Computed values

Within DFT-r2SCAN, ordered ScMg0.5Zn1.5 in P4/mmm, no. 123 (spin-orbit: if heavy) is found to have a r2SCAN logarithmically averaged phonon energy ħω_log, with the spin-orbit coupling correction if any of 13.9 meV and a r2SCAN λ⟨ω²⟩ with spin-orbit correction where applied of 106 meV².